Compound, Symmetry, System, Method, Remark, CBM depth below vacuum [eV]
3R-AgRhO2(0001) slab, -, "terminated by Ag over O, from the bulk band edges", DFT-HSE06, -, 3.3
ZrCoBi, F-43m, "(111) surface, ending in Bi over Co, from the bulk band edges", DFT-HSE06, -, 3.7
orthorhombic zinc diselenite(010) slab, "Pbcn, orthorhombic", "terminated by ZnO3 over 2 Se, from the bulk band edges", DFT-r2SCAN, -, 3.8
Sr2PdO3, Immm, "(110) surface, ending in half a plane of O over Sr2PdO2, from the bulk band edges", DFT-HSE06, -, 3.0
KNH2, P21/m, "(111) surface, ending in H over N, from the bulk band edges", DFT-HSE06, -, 0.2
Sb4S3Te3, P2/m, "sheet, 3 layers", rVV10, "doubtful: the cells may differ in a second way, such as a distortion that only some of them made, so their differences needn't come from the stated change", 5.1
orthorhombic Sr3GaP3(201) slab, "Cmce, orthorhombic", "terminated by Sr over P, Sr, P, Ga, Sr, P and Sr, from the bulk band edges", DFT-HSE06, -, 2.2
skutterudite iridium triphosphide(310) slab, -, "terminated by a half-occupied layer of Ir over P, from the bulk band edges", DFT-r2SCAN, -, 3.7
CaMgS2, Cmcm, "(001) surface, 10.9 Å film", DFT-PBEsol, -, 2.1
tetragonal RbCl2F(110) slab, "P4/mmm, tetragonal", 16.8 Å film, WC, -, 3.8
beta-NiB4O7(100) slab, -, "terminated by O over B, from the bulk band edges", DFT-HSE06, -, 5.8
rhombohedral SrCaF4(01-12) slab, "R-3m, rhombohedral", "terminated by 2 F over SrCa, from the bulk band edges", DFT-HSE06, -, 0.3
monoclinic Cu2HgGeSSe3(010) slab, "Cm, monoclinic", 12.1 Å film, DFT (LDA), -, 5.1
orthorhombic strontium zirconate(010) slab, "Cmcm, orthorhombic", "terminated by Sr2O2 over O, from the bulk band edges", DFT-r2SCAN, -, 0.3
novgorodovaite (Ca2(C2O4)Cl2·2H2O), -, "(021) slab, terminated by O2Cl over C, from the bulk band edges", DFT-r2SCAN, -, 3.6
cubic NiGaCr4S8(110) slab, "F-43m, cubic", "terminated by S (out of CrS2) over CrS (out of CrS2), NiGaCr2S4 and CrS2, from the bulk band edges", DFT-HSE06, -, 4.6
monoclinic Sr3Pt2O6(001) slab, "C2/c, monoclinic", "terminated by Sr over O, from the bulk band edges", DFT-HSE06, -, 0.5
monoclinic Sr2FeRuO6(20-1) slab, "C2/m, monoclinic", "terminated by a half-occupied layer of Fe over SrO2, from the bulk band edges", r2SCAN+U, -, 2.9
trigonal chromium(III) sulfide(2-1-14) slab, -, "terminated by 3 S over 4 Cr, from the bulk band edges", DFT-r2SCAN, -, 5.1
tetragonal BaSr3S4(110) slab, "P4/mmm, tetragonal", 6.1 Å film, DFT-r2SCAN, -, 1.5
Al4C2SeS, I-4, "(101) surface, ending in half a plane of Se over Al, from the bulk band edges", DFT-HSE06, -, 4.2
rhombohedral Co2Sn3Te3(01-12) slab, "R-3, rhombohedral", "terminated by Te over Sn3Te2, from the bulk band edges", DFT-r2SCAN, -, 4.0
trigonal TlMnAs3S6(11-20) slab, "P31c, trigonal", "terminated by S over As (out of AsS) and S, from the bulk band edges", DFT-HSE06, -, 4.2
orthorhombic perovskite strontium hafnate(010) slab, "Pnma, orthorhombic", "terminated by SrO over O, from the bulk band edges", DFT-HSE06, -, -0.8